DFT results

[AMSET without the carriers' screening of phonons (r2SCAN's bands fitted to HSE06's, with spin-orbit coupling)] Sn3GeSe4 [Pm], temperature: 900, bands: hse06, carriers: electrons, doping: 19: μ_n at 900 K from AMSET = 46 cm²/Vs, μ_e (AMSET, 900 K, second-best axis) = 43 cm²/Vs, polar optical phonon (POP) fraction of intrinsic electron scattering at 900 K = 92 %, Fröhlich scattering rate for electrons in the pristine material at 900 K = 111.9 per ps, AMSET carrier mobility at an n-type doping level of 10¹⁹ cm⁻³ and T = 900 K = 44 cm²/Vs, σ (AMSET, n_e = 10¹⁹ cm⁻³, T = 900 K) = 70 S/cm